Computed values

We ran SevenNet-l3i5 (machine-learned potential) on Fe₄Ga₃Ge in P4/mmm, tetragonal and found that its lowest optical phonon frequency at Γ (imaginary shown as negative) is 83.11 cm^-1. When Li₂TlAsBr₆ in R3̄, rhombohedral is calculated with DFT-r2SCAN, the lowest optical phonon frequency at Γ (imaginary shown as negative) is 30.62 cm^-1. We ran DFT-PBEsol on YPdP in P6₃/mmc, hexagonal (+3% equibiaxial strain in (0001)) and found that its lowest optical phonon frequency at Γ (imaginary shown as negative) is -52.03 cm^-1. When ordered BeCdSe₁.₅Te₀.₅ in Pm, monoclinic is calculated with DFT-PBEsol, the lowest optical phonon frequency at Γ (imaginary shown as negative) is 13.23 cm^-1. We ran DFT-PBEsol on YRh2NiB in P4/mmm (-2% uniaxial strain along [100]) and found that its lowest optical phonon frequency at Γ (imaginary shown as negative) is 88.44 cm^-1. We ran DFT-r2SCAN on Sr3GeO4 in Amm2 and found that its lowest optical phonon frequency at Γ (imaginary shown as negative) is -299.1 cm^-1. We ran DFT-PBEsol on Ag5Sn2 in P4/mmm and found that its lowest optical phonon frequency at Γ (imaginary shown as negative) is 67.01 cm^-1. We ran MACE-MPA-0 (machine-learned potential) on NaBaYWO₆ in F4̄3m, cubic and found that its lowest optical phonon frequency at Γ (imaginary shown as negative) is -86.97 cm^-1. We ran rVV10 on Hf₂TiSe₃S₃ in P1, triclinic (under 6 GPa) and found that its lowest optical phonon frequency at Γ (imaginary shown as negative) is 61.47 cm^-1. When VCrPt₄ in Pmmm, orthorhombic is calculated with SevenNet-l3i5 (machine-learned potential), the lowest optical phonon frequency at Γ (imaginary shown as negative) is 52.58 cm^-1. We ran DFT-PBEsol on Ag₃Zn in Pm3̄m, cubic (at the lattice parameters of Ag₃Hg) and found that its lowest optical phonon frequency at Γ (imaginary shown as negative) is 80.31 cm^-1. We ran DFT (LDA) on Cd₂HgS₂Te in Imm2, orthorhombic (+1.5% equibiaxial strain in (010)) and found that its lowest optical phonon frequency at Γ (imaginary shown as negative) is 30.06 cm^-1.